Calculated properties

We ran r²SCAN on YFeIn$_{4}$ (space group Cmcm) and found that its energy above hull is 147 meV/atom, its cohesive energy is 3.27 eV/atom, its states at Fermi level is 0.49 per eV per atom, its unenhanced Sommerfeld coefficient is 7.02 mJ/(mol K²) and its density is 7.39 g/cm³.
When Zr$_{3}$NiIr$_{2}$ZnGa$_{2}$ (space group Amm2) is calculated with r²SCAN, the energy above hull is 24 meV/atom, the cohesive energy is 5.59 eV/atom, the states at Fermi level is 0.53 per eV per atom, the unenhanced Sommerfeld coefficient is 11.16 mJ/(mol K²), the density is 10.26 g/cm³ and the formation energy with spin-orbit coupling is -0.792 eV/atom.